Computed values

When FeCrO4F in C2/c, no. 15 is calculated with r2SCAN+U, the calculated minimum direct band gap is 2.38 eV.
We ran r2SCAN+U on Cu6ScO8 in Fm-3m, no. 225 and found that its calculated minimum direct band gap is 0.40 eV.
When Na6Zn(SO4)4·2H2O in P-1 is calculated with HSE06, the calculated minimum direct band gap is 7.18 eV.
We ran HSE06 on B6N6H10 in C2/c, no. 15 and found that its calculated minimum direct band gap is 5.72 eV and its calculated band gap with SOC is 5.59 eV.
When Cs2Bi2PaS6 in C2/m, no. 12 is calculated with HSE06, the calculated minimum direct band gap is 2.10 eV.
We ran HSEsol on Sr2Be(SO4)(OH)2F2 in C2, no. 5 and found that its calculated minimum direct band gap is 7.52 eV, its mass density is 3.54 g cm⁻³ and its decomposition energy (negative if stable) is 61 meV atom⁻¹.
When Ba2CuPO in P2_1/m, no. 11 is calculated with HSE06, the calculated minimum direct band gap is 1.33 eV and the calculated band gap with SOC is 1.33 eV.
Experiment gives RbPb2Cl5 (P21/c) a band gap of 4.83 eV (monoclinic). When RbPb2Cl5 in P2_1/c, no. 14 (geometry from r2SCAN plus rVV10 nonlocal correlation) is calculated with evGW0, the calculated minimum direct band gap is 5.98 eV.
When CuScTe2 in R3m, no. 160 is calculated with HSE06, the calculated minimum direct band gap is 1.43 eV, the calculated band gap with SOC is 0.40 eV and the calculated smallest direct gap including spin–orbit coupling (SOC) is 1.15 eV.
We ran HSE06 on BaCdGeSe4 in Ama2 and found that its calculated minimum direct band gap is 2.50 eV.
We ran r2SCAN+rVV10 on KLuGeS3 in P21/m and found that its calculated minimum direct band gap is 1.48 eV.
We ran HSE06 on RbK3Au2As2 in Pm, no. 6 and found that its calculated minimum direct band gap is 1.55 eV, its calculated band gap with SOC is 1.46 eV and its calculated smallest direct gap including spin–orbit coupling (SOC) is 1.46 eV.
When CdTe (F-43m) is measured, the band gap is 1.4 eV (298 K, direct). When CdTe (phase not stated) is measured, the band gap is 1.5 eV (rounded value). When cadmium telluride in P6_3/m, no. 176 is calculated with HSE06, the calculated minimum direct band gap is 1.72 eV, the calculated band gap with SOC is 1.49 eV and the calculated smallest direct gap including spin–orbit coupling (SOC) is 1.49 eV.
When LiNbO3-type PbZnO3 in R3c is calculated with r2SCAN, the calculated minimum direct band gap is 0.21 eV.
When Ba2Y2Zn8O13 in Cm, no. 8 is calculated with HSE06, the calculated minimum direct band gap is 3.21 eV and the calculated band gap with SOC is 3.21 eV.
We ran HSE06 on GdCuCr4S8 in F-43m and found that its calculated minimum direct band gap is 2.29 eV.